First-principles data

[DFT (r2SCAN)] zircon-type PaSiO4: volume of the conventional unit cell (24 atoms) = 313.9 Å³
[DFT (PBEsol)] Mo3RuCN3 in #6: volume of the conventional unit cell = 80.08 Å³, number of atoms in the cell = 8, volume per atom = 10.01 Å³
[DFT (r2SCAN)] Sr6AgZn5 in Cmmm: volume of the conventional unit cell (24 atoms) = 703.9 Å³
[DFT (LDA)] ordered In0.5Ga0.5S in #160: volume of the conventional unit cell (hexagonal axes) = 273.2 Å³, number of atoms in the cell = 12
[DFT (PBEsol)] Heusler Co2FeGe in #225: volume of the conventional unit cell (16 atoms) = 181.9 Å³
[r2SCAN+rVV10] defect pyrochlore silver antimonate: volume of the conventional unit cell = 1078 Å³, number of atoms in the cell = 80
[AM05] InPS4 in #82: volume of the conventional unit cell (Z = 2) = 301.2 Å³
[DFT (r2SCAN)] CrFe2ZnN in P4/mmm (remark: doubtful): volume of the conventional unit cell = 54.82 Å³, number of formula units Z = 1, volume per atom = 10.96 Å³
[BEEF-vdW] MgNbZn2 in Fm-3m: volume of the conventional unit cell (Z = 4) = 268.5 Å³
[AM05] NaBaZrBiO6 in F-43m: volume of the conventional unit cell (40 atoms) = 576.2 Å³
[DFT (r2SCAN)] Li9MgB9 in #8: volume of the conventional unit cell = 394.4 Å³, number of formula units Z = 2
[HSE03] Zr3Pd5AuAl3 in #44: volume of the conventional unit cell = 404.0 Å³, number of formula units Z = 2, volume per atom = 16.84 Å³